Q: What does r²SCAN+rVV10 give for RhNbCa (space group P4/nmm)?
A: The unscreened plasma energy of free electrons is 3.35 eV, the least unscreened plasma energy over polarisations is 2.32 eV, the lowest plasmon is 10.70 eV, the sunlight absorbed by an opaque piece is 42 %, the daylight through a 10 nm film is 19 % and the width of hyperbolic range is 0.00 eV.

Q: What does r2SCAN meta-GGA give for Ir2LaB2 (space group Fddd)?
A: The unscreened plasma energy of free electrons is 3.69 eV, the least unscreened plasma energy over polarisations is 2.93 eV, the lowest plasmon is 12.60 eV, the sunlight absorbed by an opaque piece is 54 %, the daylight through a 10 nm film is 35 % and the width of hyperbolic range is 0.00 eV.

Task: estimate the r2SCAN meta-GGA result for PdNiLa2Ge4 (space group Amm2).
Answer: unscreened plasma energy of free electrons 4.17 eV, least unscreened plasma energy over polarisations 2.88 eV, lowest plasmon 14.39 eV, sunlight absorbed by an opaque piece 45 %, daylight through a 10 nm film 29 % and width of hyperbolic range 0.00 eV

Q: What does r2SCAN meta-GGA give for CaAu11Al (space group C2/m)?
A: The unscreened plasma energy of free electrons is 5.20 eV, the least unscreened plasma energy over polarisations is 4.42 eV, the plasmonic quality −ε1/ε2 at 633 nm is 1.1, the sunlight absorbed by an opaque piece is 29 %, the daylight through a 10 nm film is 35 % and the width of hyperbolic range is 0.00 eV.

Task: estimate the r2SCAN meta-GGA result for CaRuGe (space group P4/nmm).
Answer: unscreened plasma energy of free electrons 2.21 eV, least unscreened plasma energy over polarisations 1.08 eV, lowest plasmon 5.97 eV, sunlight absorbed by an opaque piece 52 %, daylight through a 10 nm film 33 % and width of hyperbolic range 0.06 eV

Task: estimate the r²SCAN+rVV10 result for LaCa2SrSe4 (space group P2/m).
Answer: unscreened plasma energy of free electrons 3.12 eV, least unscreened plasma energy over polarisations 2.92 eV, lowest plasmon 1.27 eV, interband onset 1.41 eV, width of clear window above plasmon 0.14 eV and sunlight absorbed by an opaque piece 74 %

Q: What does r2SCAN meta-GGA give for SnCu2Hf2 (space group P4/mbm)?
A: The unscreened plasma energy of free electrons is 2.40 eV, the least unscreened plasma energy over polarisations is 2.19 eV, the lowest plasmon is 16.21 eV, the sunlight absorbed by an opaque piece is 45 %, the daylight through a 10 nm film is 24 % and the width of hyperbolic range is 0.00 eV.

Task: estimate the r2SCAN meta-GGA result for SrFeAl3 (space group Pm-3m).
Answer: unscreened plasma energy of free electrons 1.96 eV, lowest plasmon 13.58 eV, sunlight absorbed by an opaque piece 58 %, daylight through a 10 nm film 23 % and mean interband ε2 from 800 to 2500 nm 7.8

Q: What does r²SCAN+rVV10 give for Ba2Pd2SbAs (space group P-6m2)?
A: The unscreened plasma energy of free electrons is 4.17 eV, the least unscreened plasma energy over polarisations is 0.72 eV, the lowest plasmon is 2.92 eV, the width of clear window above plasmon is 0.00 eV and the sunlight absorbed by an opaque piece is 51 %.

Task: estimate the r2SCAN meta-GGA result for AuPt2Ba2 (space group Immm).
Answer: unscreened plasma energy of free electrons 3.33 eV, least unscreened plasma energy over polarisations 1.99 eV, lowest plasmon 9.39 eV, sunlight absorbed by an opaque piece 54 %, daylight through a 10 nm film 41 % and width of hyperbolic range 0.00 eV

Task: estimate the r2SCAN meta-GGA result for La2ScPt4Ge3 (space group P-4m2).
Answer: unscreened plasma energy of free electrons 3.36 eV, least unscreened plasma energy over polarisations 2.83 eV, lowest plasmon 13.75 eV, sunlight absorbed by an opaque piece 49 %, daylight through a 10 nm film 36 % and width of hyperbolic range 0.00 eV

Task: estimate the r2SCAN meta-GGA result for Ti8CO3 (space group C2/m).
Answer: unscreened plasma energy of free electrons 2.80 eV, least unscreened plasma energy over polarisations 2.38 eV, lowest plasmon 17.66 eV, sunlight absorbed by an opaque piece 47 %, daylight through a 10 nm film 26 % and width of hyperbolic range 0.00 eV

Q: What does r2SCAN meta-GGA give for AlCu4La (space group Cmmm)?
A: The unscreened plasma energy of free electrons is 4.87 eV, the least unscreened plasma energy over polarisations is 4.14 eV, the lowest plasmon is 12.56 eV, the plasmonic quality −ε1/ε2 at 633 nm is 1.1, the sunlight absorbed by an opaque piece is 32 % and the daylight through a 10 nm film is 43 %.

Q: What does r2SCAN meta-GGA give for PtPdLaSb2 (space group P4/nmm)?
A: The unscreened plasma energy of free electrons is 3.84 eV, the least unscreened plasma energy over polarisations is 2.89 eV, the lowest plasmon is 13.96 eV, the sunlight absorbed by an opaque piece is 46 %, the daylight through a 10 nm film is 25 % and the width of hyperbolic range is 0.00 eV.

Task: estimate the r2SCAN meta-GGA result for Zn (space group R-3m).
Answer: unscreened plasma energy of free electrons 9.05 eV, least unscreened plasma energy over polarisations 8.43 eV, lowest plasmon 11.93 eV, plasmonic quality −ε1/ε2 at 633 nm 0.18, sunlight absorbed by an opaque piece 23 % and daylight through a 10 nm film 6 %
Experimentally, Zn (P63/mmc) has a plasma energy of 10 eV.

Q: What does r2SCAN meta-GGA give for Ca2Ni4Ge3Si (space group P-4m2)?
A: The unscreened plasma energy of free electrons is 5.01 eV, the least unscreened plasma energy over polarisations is 3.67 eV, the lowest plasmon is 16.09 eV, the plasmonic quality −ε1/ε2 at 633 nm is 0.73, the sunlight absorbed by an opaque piece is 35 % and the daylight through a 10 nm film is 40 %.